DFT results

We ran r2SCAN on Fe6Ga2C (space group P4/mmm) and found that its interband ε_2 averaged over 800–2500 nm is 37. When Ca2AuZn4Ge3 (space group P-4m2) is calculated with r2SCAN, the wavelength of the reflectance dip is 670 nm and the reflectance at the dip is 43 %. We ran dielectric-dependent PBE0 on amorphous Al0.8Sc0.2O1.5 on 4H-SiC (remark: a learned potential made the glass) and found that its theoretical energy gap of the insulator is 6.982 eV. When Sn5SiGe6 (space group P3m1) (ε_biax = -1% in the (0001) plane) is calculated with HSE06, the density of states within about 0.4 eV of the Fermi energy is 0.031 states/eV per atom.